We ran LDA on K₂AgLuCl₆ (Fm-3m, no. 225) and found that its volume of the unit cell (Z = 4) is 1057 Å³ and its volume per atom is 26.42 Å³.
We ran mBEEF on EuGe2-type BaSi₂ and found that its volume of the unit cell (3 atoms) is 76.14 Å³.
When Ta₃V₃Pt₂ (R32, no. 155) is calculated with MACE-MPA-0 (machine-learned potential), the cell volume V (hexagonal axes, 24 atoms) is 380.5 Å³.
We ran PBEsol on ZrTaNb5N7 (Cm) and found that its cell volume is 299.7 Å³ and its number of atoms in the cell is 28.
When Cs₂K₃NaH₄Br₂ (Amm2, no. 38) is calculated with r2SCAN, the volume of the conventional unit cell is 782.1 Å³ and the number of formula units Z is 2.
We ran r2SCAN on Ba₄ZnCuO₆ (C2/m, no. 12) and found that its unit cell volume (24 atoms) is 416.6 Å³.
When matlockite-type PbBrF is calculated with r2SCAN+rVV10, the unit cell volume is 131.8 Å³ and the number of atoms in the cell is 6.
When ordered Hf₀.₅Ti₀.₅N (P4/mmm, no. 123) is calculated with PET-MAD-S 1.6 (machine-learned potential), the unit-cell volume is 42.83 Å³ and the number of atoms in the cell is 4.